DFT results

Q: What does DFT (PBEsol) give for rhombohedral aluminium carbide (-1% biaxial strain in the (0001) plane)?
A: The calculated smallest direct gap is 1.955 eV.

Q: What does GW (G₀W₀@PBEsol) give for 2H-silicon carbide (+1.6% biaxial strain in the (0001) plane)?
A: The calculated smallest direct gap is 4.755 eV.
Measurements on unstrained SiC (3C, F-43m) find a smallest direct gap of 6.0 eV (298 K).

Q: What does HSE06@PBE give for wurtzite aluminum nitride (space group P6₃mc, no. 186)?
A: The calculated smallest direct gap is 5.523 eV.
Measurements on it find a band gap of 6.2 eV (wurtzite, 298 K).

Q: What does DFT (PBEsol) give for Mg5Cd3Se8 (space group P222) (on the lattice of Mg5Cd3S8)?
A: The calculated smallest direct gap is 2.124 eV.

Q: What does HSE06@PBE give for Al₂InP₂As (space group I-4m2, no. 119) (+1.5% biaxial strain in the (001) plane)?
A: The calculated smallest direct gap is 2.442 eV.

Q: What does TPSS give for InBPSb (space group R3m, no. 160) (+3% biaxial strain in the (0001) plane, other dimensions held)?
A: The calculated smallest direct gap is 0.411 eV.

Q: What does GLLB-SC give for calcium antimonide (space group P-3m1, no. 164)?
A: The calculated smallest direct gap is 1.845 eV.

Q: What does HSE06 hybrid DFT give for α-quartz germanium oxide (-0.75% uniaxial strain along [11-20])?
A: The calculated smallest direct gap is 5.151 eV.
When unstrained GeO2 (hexagonal, quartz type, P3121) is measured, the band gap is 6.6 eV.

Q: What does HSE06 hybrid DFT give for BaCaH4 (space group Pmn21)?
A: The calculated smallest direct gap is 4.085 eV.

Task: estimate the WC result for Li2Co3TaO8 (space group R-3m).
Answer: calculated smallest direct gap 0.983 eV

Task: estimate the SCAN result for NbKS₃ (space group R3m, no. 160) (+1.5% uniaxial strain along [0001]).
Answer: calculated smallest direct gap 1.522 eV

Q: What does DFT (PBEsol) give for TiSiC2 (space group P-4m2) (on the lattice of GeSiC2)?
A: The calculated smallest direct gap is 0.487 eV.